DFT results

DFT-PBE gives V$_{2}$Mn$_{3}$Ga$_{3}$ (P6$_{3}$/mcm) a unit cell volume of 234.4 Å³, a number of formula units Z of 2 and a volume per atom of 14.65 Å³.
MACE-MPA-0+D3(BJ) (machine-learned potential) predicts that orthorhombic lanthanum scandium oxide (Pnma) has a conventional cell volume (20 atoms) of 265.2 Å³.
r²SCAN+rVV10 predicts that LaThVN4 (P21) has a conventional cell volume of 219.8 Å³ and a number of atoms in the cell of 14.
DFT-r2SCAN predicts that B1 indium mononitride has a cell volume of 101.3 Å³, a number of formula units Z of 4 and a volume per atom of 12.67 Å³.
TM predicts that La$_{3}$RhTe$_{2}$ (I4/mmm) has a unit-cell volume (Z = 2) of 375.4 Å³.
DFT-PBEsol predicts that PdPt$_{3}$Si$_{4}$ (Cc) has a unit cell volume of 473.4 Å³ and a number of formula units Z of 4.
PET-OMAD-S (machine-learned potential) predicts that Si5GeN8 (Cc) has a cell volume of 605.9 Å³ and a number of formula units Z of 4.
PET-MAD-S 1.6 (machine-learned potential) predicts that Li$_{2}$Se$_{2}$BiPS$_{2}$ (Pm) has a volume of the conventional unit cell of 541.9 Å³, a number of formula units Z of 3 and a volume per atom of 22.58 Å³.
DFT-PBE gives Ta$_{3}$V$_{2}$Rh$_{5}$B$_{5}$ (Pmmn) a unit cell volume of 357.9 Å³ and a number of atoms in the cell of 30.
DFT-HSE06 gives NbRh (Cmmm) a volume of the conventional unit cell of 123.9 Å³ and a number of atoms in the cell of 8.
TM gives Sb4Al3PAs6 (R3m) a cell volume V (hexagonal axes) of 1204 Å³ and a number of formula units Z of 3.
DFT-PBEsol gives HgIn$_{4}$Sb$_{4}$S (R3m) a cell volume (hexagonal axes, Z = 3) of 987.8 Å³ and a volume per atom of 32.93 Å³.
r²SCAN+rVV10 gives N-diniobium pentoxide a cell volume (112 atoms) of 1572 Å³.
DFT-PBE gives BaAuAs (P6$_{3}$/mmc) a volume of the conventional unit cell (6 atoms) of 168.5 Å³.
DFT-r2SCAN predicts that Ni$_{3}$BeB$_{2}$ (Fmm2) has a unit-cell volume of 195.8 Å³, a number of formula units Z of 4 and a volume per atom of 8.160 Å³.
BLYP gives Hg$_{3}$AsS$_{4}$Cl (P6$_{3}$mc) (remark: it relaxed far from the starting structure) a volume of the unit cell of 949.7 Å³ and a number of formula units Z of 2.
SevenNet-0 (machine-learned potential) predicts that Hf$_{2}$ZrSnO$_{8}$ (Pmmm) has a cell volume V of 154.0 Å³ and a number of formula units Z of 1.
DFT-PBE gives Si4CGe3 (Pm) a unit cell volume of 302.7 Å³ and a number of formula units Z of 2.
r²SCAN+rVV10 predicts that TaPo$_{2}$Cl$_{6}$ (P-1) has a unit cell volume (Z = 2) of 517.9 Å³.
HSEsol gives In$_{2}$GeS (I-42d) a cell volume V (Z = 4) of 430.7 Å³.
BEEF-vdW gives CsRbNbVN$_{4}$ (F-43m) a conventional cell volume (Z = 4) of 648.1 Å³.
DFT (LDA) gives HMnSe2 (Cmcm) a unit cell volume of 273.9 Å³, a number of formula units Z of 4 and a volume per atom of 17.12 Å³.
RPBE gives Re$_{4}$Si$_{7}$ (Cm) a volume of the conventional unit cell of 619.5 Å³ and a number of formula units Z of 4.
PET-MAD-S 1.6 (machine-learned potential) gives ordered SiTe$_{0.5}$S$_{1.5}$ (C2) a volume of the unit cell (12 atoms) of 306.4 Å³.
DFT-PBE predicts that La2CeNiO6 (P4/mmm) has a volume of the unit cell of 141.8 Å³ and a number of formula units Z of 1.
DFT-r2SCAN predicts that Ca5NiZn4 (P-1) has a conventional cell volume (Z = 2) of 505.6 Å³.
DFT-r2SCAN predicts that MnSe (P63mc) has a unit-cell volume (4 atoms) of 100.1 Å³.
PET-OMAD-S (machine-learned potential) predicts that Cu$_{2}$HgSnSTe$_{3}$ (Cm) has a unit cell volume (16 atoms) of 434.6 Å³.
r²SCAN+U predicts that Cs$_{2}$Tl$_{2}$V$_{3}$F$_{13}$ (P4/mmm) has a volume of the unit cell (Z = 1) of 348.0 Å³ and a volume per atom of 17.40 Å³.
DFT-HSE06 predicts that LaCo$_{2}$GeN (Cmcm) (remark: doubtful: the cell isn't fully relaxed) has a volume of the unit cell of 304.2 Å³ and a number of atoms in the cell of 20.
DFT-r2SCAN predicts that cubic strontium ferrate(IV) has a volume of the conventional unit cell (5 atoms) of 56.10 Å³ and a volume per atom of 11.22 Å³.
DFT-r2SCAN predicts that PbCdSnTe$_{3}$ (Imm2) has a unit-cell volume (Z = 2) of 381.8 Å³.